{"compound": "tetragonal Y2FeRu5B2", "space_group": "P4/mbm", "method": "r²SCAN", "unscreened plasma frequency [eV]": 3.21, "v_F,rms [×10⁵ m/s]": 2.74, "product of resistivity and mean free path [×10⁻¹⁶ Ω m²]": 15.5, "min. plasma freq. [eV]": 1.94, "maximum plasma energy ħω_p [eV]": 4.83, "best-axis ρλ [×10⁻¹⁶ Ω m²]": 7.97}
{"compound": "tetragonal YFeC", "space_group": "P4_2/mmc", "method": "PBEsol", "cell volume per atom [A^3/atom]": 14.9}
{"compound": "SrCu2GeSe4", "space_group": "Ama2", "system": "Sr vacancy", "method": "r²SCAN with HSE06 band edges", "remark": "further charges may be stable", "number of unpaired electrons (q = -1)": 1, "number of unpaired electrons (q = -2)": 0.00}
{"compound": "PbAc2S4", "space_group": "I-42d", "method": "r²SCAN shifted to the HSE06 gap + spin-orbit coupling", "ordinary refractive index at 589 nm": 3.03, "refractive index n_c at 589 nm": 2.95}
{"compound": "trigonal Sr3NiRh2O9", "space_group": "P-3m1", "method": "r²SCAN+U", "density of states at the Fermi level [per eV per atom]": 0.29}
{"compound": "rhombohedral Li2SrMnBr6", "space_group": "R3", "method": "r²SCAN+U+rVV10", "magnetic moment at the Mn site [Bohr magnetons]": 4.57}
{"compound": "triclinic Li2ThSnBr8", "space_group": "P-1", "method": "r²SCAN+rVV10", "calculated bandgap [eV]": 3.01}
{"compound": "cubic Ba6ZrS8", "space_group": "Fm-3m", "system": "(100)-oriented surface, Ba2ZrS4 termination above S, from the bulk band edges", "method": "HSE06", "surface EA [eV]": 2.16}